DFT results

r²SCAN+rVV10 run on monoclinic GeAsP (P2_1) finished: energy of the nonpolar reference structure relative to the polar phase = 355 meV atom⁻¹
r2SCAN run on orthorhombic lanthanum titanium vanadium nitride (La2TiVN5) (Cmc2_1) finished: energy of the nonpolar reference structure relative to the polar phase = 207 meV atom⁻¹